Simulation summary

Ag3S6ScY2 in P31m was studied in r2SCAN, where its cell volume equals 270.1 Å³, its number of atoms in the cell equals 12 and its volume per atom equals 22.51 Å³.